Calculated properties

Task: estimate the r²SCAN result for K2CaNpF8 (I-4m2).
Answer: μ_0M_s 0.19 T

Q: What does r2SCAN+U give for NaNpO2(CO3) (Pmn2_1)?
A: The μ_0M_s is 0.20 T.

Task: estimate the r2SCAN+rVV10 result for Tl3CrPu2Se6 (C2/m).
Answer: μ_0M_s 0.46 T

Q: What does r²SCAN give for ThPaO4 (R-3m)?
A: The μ_0M_s is 0.14 T and the spin polarization P at the Fermi energy is 100 %.

Task: estimate the r²SCAN result for PbBi6O12 (R-3).
Answer: μ_0M_s 0.077 T and spin polarization P at the Fermi energy -66 %

Q: What does r2SCAN+rVV10 give for TlHgRuCl6 (C2)?
A: The μ_0M_s is 0.049 T.

Q: What does r²SCAN give for Fe6AlB2 (Immm)?
A: The μ_0M_s is 1.78 T and the spin polarization P at the Fermi energy is -40 %.

Q: What does r2SCAN+rVV10 give for AgGa2Se4 (I-4)?
A: The μ_0M_s is 0.043 T and the spin polarization P at the Fermi energy is -11 %.